Calculated properties

crystal & symmetry & system & method & result \\
\hline
B2 C2 Mg1 & R-3c & - & HSE06 & bulk modulus K at the HSE06 level 163 GPa; shear modulus (HSE06) 105 GPa; elastic modulus E at the HSE06 level 259 GPa \\
Cu1 In1 Se3 Ti1 & P2_1/m & - & r²SCAN & Drude plasma energy ħΩ_p 0.28 eV; r.m.s. Fermi speed 1.51 ×10⁵ m/s; minimum plasma frequency 0.22 eV; ħω_p (max) 0.32 eV; resistivity scaling figure of merit ρλ for the best axis 824 ×10⁻¹⁶ Ω m² \\
In3Se4 & R-3m & - & phonons alone in r²SCAN, at 300 K & electronic mean free path ℓ at T = 300 K from r²SCAN, with any spin–orbit coupling correction included 5.1 nm; intrinsic (phonon-limited) resistivity ρ_e-ph at T = 300 K (r²SCAN plus SOC correction, if any) 99.30 μΩ·cm \\
Ga4GeSb2Te & I-42m & (001) surface, ending in half a plane of Sb over 2 Ga, from the bulk band edges & r²SCAN+rVV10 & surface ionization potential 4.83 eV \\
La2RhIr3 & R-3m & - & r²SCAN & imaginary part of the interband dielectric function at 3 eV 15; imaginary part of the interband dielectric function at 5 eV 10 \\
TlMgF3 & Pm-3m & - & r²SCAN shifted to the HSE06 gap & n(0) 1.77; high-frequency dielectric constant 3.14; n at 589 nm 1.80; V_d 34; direct absorption onset at α = 1 μm⁻¹ 5.37 eV; theoretical absorption edge offset above E_g 0.13 eV \\
Cu1 H1 K2 Mn2 S4 & Aem2 & - & r²SCAN & ΔH_f -0.98 eV/atom \\
Bi1 C1 Zr3 & Cmcm & - & r²SCAN & CIE L* 72; a* 4; CIELAB b* (+ yellow, − blue) 4; CIE 1976 a,b chroma 6 \\